Computed values

Sr3WO6 (R-3) was studied in r2SCAN meta-GGA, where its hole effective mass in the ab plane equals 5.3 m_e and its hole effective mass along the c axis equals 7.5 m_e.